Within PBE, HfZr2TaN4 (P4mm) is found to have a unit cell volume of 93.24 Å³ and a number of atoms in the cell of 8. LiMnCrO4 (P4_122) was studied in r2SCAN+U, where its unit cell volume (28 atoms) equals 274.4 Å³. C16H11BrO (P2_1/c) was studied in HSE06+D3, where its cell volume V (Z = 4) equals 1230 Å³ and its volume per atom equals 10.60 Å³. Within PBEsol, NiPd (P-6m2) is found to have a unit-cell volume of 25.51 Å³ and a number of formula units Z of 1. Li4Zn3 (I4/mmm) was studied in PBEsol, where its unit-cell volume equals 212.1 Å³, its number of formula units Z equals 2 and its volume per atom equals 15.15 Å³. lithium tantalate (Pnma) was studied in HSE06, where its cell volume equals 207.0 Å³ and its number of atoms in the cell equals 20. Mg3MoO6 (C2/m) was studied in HSE06, where its unit cell volume (Z = 2) equals 211.0 Å³ and its volume per atom equals 10.55 Å³. CuNbSe2 (P6_3mc) was studied in r2SCAN+rVV10, where its volume of the conventional unit cell equals 149.8 Å³ and its number of formula units Z equals 2.